Computed values

DFT (r2SCAN) predicts that tetragonal Sc₂ZrRh₅Ge₂ (P4/mbm, #127) has an E_above_hull of 91 meV/atom, an atomisation energy per atom of 5.76 eV/atom, an electronic DOS g(EF) of 0.35 per eV per atom, a Sommerfeld constant without mass enhancement of 8.3 mJ/(mol K²) and a ρ of 8.58 g/cc.
DFT (r2SCAN) predicts that tetragonal MgNbRu₂ (P4/mmm, #123) has an E_above_hull of 54 meV/atom, an atomisation energy per atom of 5.44 eV/atom, an electronic DOS g(EF) of 0.55 per eV per atom, a Sommerfeld constant without mass enhancement of 5.16 mJ/(mol K²) and a ρ of 8.79 g/cc.
DFT (r2SCAN) predicts that cubic Sc₃BBi (Pm3̄m, #221) has an E_above_hull of 15 meV/atom, an atomisation energy per atom of 4.76 eV/atom, an electronic DOS g(EF) of 0.56 per eV per atom, a Sommerfeld constant without mass enhancement of 6.55 mJ/(mol K²), a ρ of 5.77 g/cc and an energy of formation including the spin-orbit interaction of -0.627 eV/atom.
DFT (r2SCAN) gives monoclinic Zr₂Ta₃Ga₄ (P2₁/c, #14) an E_above_hull of 0.0 meV/atom, an atomisation energy per atom of 5.71 eV/atom, an electronic DOS g(EF) of 0.49 per eV per atom, a Sommerfeld constant without mass enhancement of 10.44 mJ/(mol K²), a ρ of 10.5 g/cc and an energy of formation including the spin-orbit interaction of -0.535 eV/atom.
DFT (r2SCAN) predicts that tetragonal Ru₂AlSn (P4/mmm, #123) has an E_above_hull of 21 meV/atom, an atomisation energy per atom of 5.26 eV/atom, an electronic DOS g(EF) of 0.32 per eV per atom, a Sommerfeld constant without mass enhancement of 3.04 mJ/(mol K²), a ρ of 9.74 g/cc and an energy of formation including the spin-orbit interaction of -0.394 eV/atom.
DFT (r2SCAN) gives hexagonal Eu₂Ni₁₂P₇ (P6̄, #174) an E_above_hull of 47 meV/atom, an atomisation energy per atom of 4.72 eV/atom, an electronic DOS g(EF) of 0.74 per eV per atom, a Sommerfeld constant without mass enhancement of 36.5 mJ/(mol K²) and a ρ of 7.77 g/cc.
DFT (r2SCAN) gives monoclinic ordered Sc₃CSe₀.₅S₁.₅ (C2/m, #12) an E_above_hull of 25 meV/atom, an atomisation energy per atom of 5.93 eV/atom, an electronic DOS g(EF) of 0.33 per eV per atom, a Sommerfeld constant without mass enhancement of 4.62 mJ/(mol K²) and a ρ of 3.92 g/cc.
DFT (r2SCAN) gives tetragonal V₂Ir₉Pt (P4/mmm, #123) an E_above_hull of 34 meV/atom, an atomisation energy per atom of 6.93 eV/atom, an electronic DOS g(EF) of 0.76 per eV per atom, a Sommerfeld constant without mass enhancement of 21.4 mJ/(mol K²), a ρ of 19.98 g/cc and an energy of formation including the spin-orbit interaction of -0.340 eV/atom.
DFT (r2SCAN) predicts that tetragonal Ca₄PdPt (P4/mmm, #123) has an E_above_hull of 46 meV/atom, an atomisation energy per atom of 3.66 eV/atom, an electronic DOS g(EF) of 0.28 per eV per atom, a Sommerfeld constant without mass enhancement of 3.96 mJ/(mol K²), a ρ of 4.51 g/cc and an energy of formation including the spin-orbit interaction of -0.625 eV/atom.
DFT (r2SCAN) predicts that tetragonal Y₃Rh₄B₄C₃ (I4/mmm, #139) has an E_above_hull of 29 meV/atom, an atomisation energy per atom of 6.49 eV/atom, an electronic DOS g(EF) of 0.33 per eV per atom, a Sommerfeld constant without mass enhancement of 10.8 mJ/(mol K²) and a ρ of 7.00 g/cc.
DFT (r2SCAN) predicts that Ni3Ir13 (Amm2) has an E_above_hull of 80 meV/atom, an atomisation energy per atom of 6.59 eV/atom, an electronic DOS g(EF) of 1.09 per eV per atom, a Sommerfeld constant without mass enhancement of 41.0 mJ/(mol K²), a ρ of 20.27 g/cc and an energy of formation including the spin-orbit interaction of 0.065 eV/atom.
DFT (r2SCAN) predicts that La3Sc7Ir4 (C2/m) has an E_above_hull of 100 meV/atom, an atomisation energy per atom of 5.52 eV/atom, an electronic DOS g(EF) of 0.94 per eV per atom, a Sommerfeld constant without mass enhancement of 31.1 mJ/(mol K²), a ρ of 7.67 g/cc and an energy of formation including the spin-orbit interaction of -0.624 eV/atom.
DFT (r2SCAN) predicts that LiHf2S4 (C2/m) has an E_above_hull of 0.0 meV/atom, an atomisation energy per atom of 5.50 eV/atom, an electronic DOS g(EF) of 0.30 per eV per atom, a Sommerfeld constant without mass enhancement of 4.90 mJ/(mol K²), a ρ of 5.81 g/cc and an energy of formation including the spin-orbit interaction of -1.767 eV/atom.
DFT (r2SCAN) predicts that orthorhombic YZrCu₃ (Cmcm, #63) has an E_above_hull of 33 meV/atom, an atomisation energy per atom of 4.48 eV/atom, an electronic DOS g(EF) of 0.70 per eV per atom, a Sommerfeld constant without mass enhancement of 8.30 mJ/(mol K²) and a ρ of 6.91 g/cc.
DFT (r2SCAN) gives CaLaYAg (P4mm) an E_above_hull of 42 meV/atom, an atomisation energy per atom of 3.38 eV/atom, an electronic DOS g(EF) of 0.86 per eV per atom, a Sommerfeld constant without mass enhancement of 8.12 mJ/(mol K²) and a ρ of 4.96 g/cc.
DFT (r2SCAN) predicts that InCr4S8 (F-43m) has an E_above_hull of 20 meV/atom, an atomisation energy per atom of 4.01 eV/atom, an electronic DOS g(EF) of 0.76 per eV per atom, a Sommerfeld constant without mass enhancement of 23.4 mJ/(mol K²) and a ρ of 3.77 g/cc.